First-principles data

r2SCAN+rVV10, without spin-orbit coupling, at 300 K predicts that AlAsO$_3$ (aluminium arsenite) in R$\bar{3}$ has an electron density-of-states effective mass of 5.14 m_0 and a density of states effective mass of holes m$_{dh}$ of 1.24 m_0.
r2SCAN, without spin-orbit coupling, at 300 K predicts that Ba2Bi2O5 in P21/c has an electron density-of-states effective mass of 0.62 m_0 and a density of states effective mass of holes m$_{dh}$ of 1.74 m_0.